Task: estimate the r2SCAN result for MgRu5 (space group #63).
Answer: total spin moment 0.00 μB per formula unit